Simulation summary

When SiGe3S8 in P1 is calculated with r²SCAN+D3(BJ), the average distance between Ge and its 4 nearest neighbours is 2.225 Å.

When Cu4SnGeS6 in Cm is calculated with r2SCAN meta-GGA, the average distance between Ge and its 4 nearest neighbours is 2.289 Å and the average distance between Sn and its 4 nearest neighbours is 2.454 Å.